Calculated properties

cadmium sulfide CdS (#160), n-type conduction by r²SCAN + spin-orbit coupling -> Seebeck coefficient at 600 K and a carrier concentration of 1e+18 cm⁻³ -353 μV K⁻¹, Seebeck coefficient at 600 K and a carrier concentration of 1e+19 cm⁻³ -170 μV K⁻¹, Seebeck coefficient at 600 K and a carrier concentration of 1e+20 cm⁻³ -53 μV K⁻¹